Computed values

Task: estimate the r2SCAN meta-GGA result for Eu3Zn2Sb3O14 in R-3m.
Answer: conduction-band effective mass 8.20 mₑ

Task: estimate the r2SCAN+rVV10 result for RbTlPdBr₄ in Pmmm.
Answer: conduction-band effective mass 0.83 mₑ

Task: estimate the r2SCAN+rVV10 result for K₂NdPmS₄ in P2/m.
Answer: conduction-band effective mass 0.58 mₑ

Task: estimate the WC result for CaLaNS in R3m.
Answer: conduction-band effective mass 0.60 mₑ

Task: estimate the DFT-LDA result for LiNbOsSn in F-43m (remark: doubtful: the gap is so narrow that the bands may be inverted).
Answer: conduction-band effective mass 0.36 mₑ

Task: estimate the DFT (PBEsol) result for BeZn₃S₂Te₂ in Amm2.
Answer: conduction-band effective mass 0.19 mₑ

Q: What does r2SCAN meta-GGA give for Ba2Zn2B6O13 in P-1?
A: The conduction-band effective mass is 0.61 mₑ.

Q: What does r2SCAN+U give for MnFe(BO₃)₂ in P-1?
A: The conduction-band effective mass is 1.10 mₑ.

Q: What does r2SCAN+U give for CoTaWO₆ in P4₂nm?
A: The conduction-band effective mass is 3.70 mₑ.

Q: What does DFT (PBEsol) give for Ag₂CaSnS₄ in I-42m?
A: The conduction-band effective mass is 0.20 mₑ.

Task: estimate the r2SCAN meta-GGA result for NaLiTcO4 in Cmcm.
Answer: conduction-band effective mass 13.00 mₑ

Q: What does r2SCAN+U give for nickelous sulfate (NiSO₄) in Pmn2₁?
A: The conduction-band effective mass is 13.00 mₑ.

Q: What does r2SCAN meta-GGA give for B₆Sb in R-3m?
A: The conduction-band effective mass is 0.22 mₑ.

Q: What does r2SCAN meta-GGA give for BaAlSnH in P3m1?
A: The conduction-band effective mass is 0.35 mₑ.

Q: What does DFT (PBEsol) give for In₂BAl₂P₅ in I-4m2?
A: The conduction-band effective mass is 0.31 mₑ.

Q: What does r2SCAN meta-GGA give for Na₂Cd₂TeO₆ in C2/m?
A: The conduction-band effective mass is 0.36 mₑ.

Task: estimate the r2SCAN meta-GGA result for In₂Nb₃F₉ in C2/m.
Answer: conduction-band effective mass 22.00 mₑ

Q: What does WC give for LiMg₂NS in P4/mmm?
A: The conduction-band effective mass is 0.20 mₑ.

Task: estimate the r2SCAN+rVV10 result for C₃₄H₃₀N₄O₁₂ in P-1.
Answer: conduction-band effective mass 8.60 mₑ

Task: estimate the DFT-LDA result for C₁₀H₄Cl₂N₂S in P-1 (P = 3 GPa) (remark: doubtful).
Answer: conduction-band effective mass 1.85 mₑ

Q: What does DFT (PBEsol) give for scheelite-type yttrium vanadate in I4₁/a ((100) plane strained biaxially by -1.2%) (remark: doubtful)?
A: The conduction-band effective mass is 3.02 mₑ.

Task: estimate the r2SCAN+rVV10 result for C₈H₁₃I₂NO in P2₁.
Answer: conduction-band effective mass 5.50 mₑ

Task: estimate the r2SCAN meta-GGA result for NaHoGeO4 in Pnma.
Answer: conduction-band effective mass 0.44 mₑ

Q: What does r2SCAN meta-GGA give for strontium zincate (SrZnO₂) in R-3m?
A: The conduction-band effective mass is 0.54 mₑ.

Task: estimate the DFT (PBEsol) result for BaSr₂Ga₃Sn₃H₃ in R3 (remark: doubtful).
Answer: conduction-band effective mass 0.25 mₑ

Q: What does DFT-LDA give for MgPb₂ZnSe₄ in P-42m?
A: The conduction-band effective mass is 0.28 mₑ.

Task: estimate the MS1 result for Lu₃IrO₆ in R-3.
Answer: conduction-band effective mass 2.71 mₑ

Task: estimate the r2SCAN+rVV10 result for ThSnCl₆ in P-31c.
Answer: conduction-band effective mass 4.50 mₑ

Task: estimate the r2SCAN+U+rVV10 result for IrVI₆ in P-31m.
Answer: conduction-band effective mass 2.50 mₑ

Task: estimate the DFT-LDA result for Au2GeS3 in Cmc21.
Answer: conduction-band effective mass 0.46 mₑ

Task: estimate the r2SCAN meta-GGA result for Li₃Ta₇O₁₉ in P6₃/m.
Answer: conduction-band effective mass 0.82 mₑ

Task: estimate the r2SCAN meta-GGA result for RbPbClF2 in Cmcm.
Answer: conduction-band effective mass 1.20 mₑ